First-principles data

| crystal | symmetry | case | theory | result |
|---|---|---|---|---|
| nickel bromide | R$\bar{3}$m | at 300 K | r2SCAN+U+rVV10 | κ-weighted median phonon group velocity for transport along the least conductive direction 1.2 km/s; median heat-carrier lifetime in the least thermally conductive direction 27 ps |
| Ag$_{2}$F$_{5}$ | P$\bar{1}$ | at 300 K | DFT (r2SCAN) | κ-weighted median phonon group velocity for transport along the most conductive direction 1.4 km/s; median lifetime of phonons carrying heat along the best-conducting direction 2.0 ps |
| SrZr4N6 | Cmcm | at 600 K | DFT (r2SCAN) | κ-weighted median phonon group velocity for transport along the least conductive direction 3.4 km/s; median heat-carrier lifetime in the least thermally conductive direction 11 ps |
| YSGG | Ia$\bar{3}$d | at 600 K | DFT (r2SCAN) | median speed of heat-carrying phonons 3.7 km/s |
| germanium phosphide | R3m | at 300 K | r2SCAN+rVV10 | κ-weighted median phonon group velocity for transport along the most conductive direction 2.5 km/s; median lifetime of phonons carrying heat along the best-conducting direction 52 ps |
| hafnium diselenide | R$\bar{3}$m | at 600 K | r2SCAN+rVV10 | κ-weighted median phonon group velocity for transport along the most conductive direction 2.3 km/s; median lifetime of phonons carrying heat along the best-conducting direction 11 ps |
| α-Ta2C | P-3m1 | at 600 K | DFT (r2SCAN) | κ-weighted median phonon group velocity for transport along the least conductive direction 1.4 km/s; median heat-carrier lifetime in the least thermally conductive direction 50 ps |
| Fe$_{2}$MgSr$_{4}$O$_{6}$S$_{2}$ | P$\bar{4}$m2 | at 300 K | DFT (r2SCAN) | κ-weighted median phonon group velocity for transport along the least conductive direction 2.1 km/s; median heat-carrier lifetime in the least thermally conductive direction 21 ps |
| PdO2 | P63mc | at 600 K | r2SCAN+rVV10 | κ-weighted median phonon group velocity for transport along the least conductive direction 1.0 km/s; median heat-carrier lifetime in the least thermally conductive direction 18 ps |
| CN | Pnnm | at 600 K | DFT (r2SCAN) | κ-weighted median phonon group velocity for transport along the least conductive direction 6.0 km/s; median heat-carrier lifetime in the least thermally conductive direction 7.9 ps |
| Ba2BiInSe5 | Cmc21 | at 300 K | r2SCAN+rVV10 | κ-weighted median phonon group velocity for transport along the most conductive direction 1.3 km/s; median lifetime of phonons carrying heat along the best-conducting direction 9.7 ps |
| copper(II) arsenate | P$\bar{1}$ | at 300 K | DFT (r2SCAN) | κ-weighted median phonon group velocity for transport along the most conductive direction 2.5 km/s; median lifetime of phonons carrying heat along the best-conducting direction 10 ps |